DFT results

Q: What does DFT (r2SCAN) give for ScCoAl<sub>2</sub> (No. 63)?
A: The shear modulus is 59.3 GPa, the Young's modulus of elasticity is 152 GPa, the lateral contraction ratio ν is 0.28, the crystallographic density D<sub>x</sub> is 4.17 g cm⁻³, the bulk modulus B is 113 GPa and the universal anisotropic index is 0.82.